Simulation summary

Within r2SCAN meta-GGA, PtPdCo3 (Imm2) (remark: another spin order may be lower) is found to have a net magnetic moment of 6.39 μB/formula unit.
trigonal SrSn₂As₂ (#164) was studied in r2SCAN meta-GGA, where its total spin moment per formula unit equals 0.00 μB.